compound & symmetry & functional & result \\
\hline
Co1 Pd2 Zr1 & Pbcm & r2SCAN meta-GGA & cell volume 1217 Å³; number of formula units Z 20 \\
Ni1 Pd1 Si2 & P2₁/m & GGA-PBEsol & cell volume (Z = 2) 105.7 Å³; volume per atom 13.22 Å³ \\
As3 Ga2 In1 & Imm2 & GGA-PBE & cell volume (12 atoms) 309.8 Å³ \\
Co2Ni4Pt3 & C2/m & EAM (force field) & cell volume (Z = 2) 218.8 Å³ \\
Ge1 Sn1 V6 & Pm3̄ & SevenNet-0 (machine-learned potential) & cell volume 115.4 Å³; number of formula units Z 1 \\
GaAl2As3 & P3m1 & r2SCAN meta-GGA & cell volume 137.1 Å³; number of formula units Z 1 \\
C1 Ge1 Sn1 Ta1 & P3m1 & PET-OMAD-S (machine-learned potential) & cell volume (4 atoms) 71.86 Å³ \\
In2Tl2Al3Sb7 & R3m & SevenNet-0 (machine-learned potential) & cell volume (hexagonal axes, 42 atoms) 1445 Å³; volume per atom 34.41 Å³ \\
BiIrO4 & P21/c & r2SCAN meta-GGA & cell volume 303.1 Å³; number of formula units Z 4 \\
anti-K2NiF4-type Ba₄Bi₂O & - & r2SCAN meta-GGA & cell volume 526.1 Å³; number of formula units Z 2 \\
ordered Hg₀.₂₅Mg₀.₇₅S₀.₈₇₅Se₀.₁₂₅ & P3m1 & MACE-MPA-0 (machine-learned potential) & cell volume 394.0 Å³; number of atoms in the cell 16 \\
Nb1 Rh1 Zr2 & P4/mmm & r²SCAN-L & cell volume (Z = 1) 76.25 Å³ \\
Ca2CuO3 & Immm & r²SCAN, at 300 K with vibrations & cell volume (Z = 2) 151.2 Å³ \\
Al1 Ga3 O6 & R3 & GGA-PBEsol & cell volume (hexagonal axes) 282.9 Å³; number of formula units Z 3; volume per atom 9.430 Å³ \\
Be1 Cu2 S4 Si1 & I4̄2m & r2SCAN meta-GGA & cell volume (Z = 2) 265.4 Å³; volume per atom 16.59 Å³ \\
Ag2 Sb2 Sr1 & C2/m & GGA-PBEsol & cell volume 253.6 Å³; number of atoms in the cell 10 \\
Al3 Hf4 & P6/mmm & GGA-PBEsol & cell volume 130.7 Å³; number of atoms in the cell 7 \\
B2 Ga1 In2 N1 P4 & Imm2 & r2SCAN meta-GGA & cell volume 326.3 Å³; number of formula units Z 2 \\
Ga2 In2 N5 Ti1 & R3m & PET-OMat-S (machine-learned potential) & cell volume (hexagonal axes) 408.0 Å³; number of atoms in the cell 30; volume per atom 13.60 Å³ \\
cristobalite-type PNO & I2₁2₁2₁ & PBEsol+D3(BJ) & cell volume (Z = 4) 145.8 Å³; volume per atom 12.15 Å³ \\
As1 Co2 Pr2 Pt6 & Amm2 & GGA-PBE & cell volume 395.1 Å³; number of atoms in the cell 22 \\
Al2 Cd2 O5 & R3m & MACE-MPA-0 (machine-learned potential) & cell volume (hexagonal axes) 326.6 Å³; number of formula units Z 3 \\
Ge2 Mg1 O5 & P1̄ & GGA-PBEsol & cell volume 162.7 Å³; number of atoms in the cell 16 \\
Rh4Cu & I4/m & rMS-RPBEl & cell volume (10 atoms) 133.3 Å³ \\